With r2SCAN+rVV10, we obtain for Fd-3m La2Hf2O7(110) on Fm-3m Rh(110) (remark: this method missed its lab check) a film's static dielectric constant along the surface normal of 25.1.

Calculations on P41212 SiO2(101) on monolayer ZrS2 with r2SCAN+rVV10 (remark: this method missed its lab check) yield a film's static dielectric constant along the surface normal of 4.08.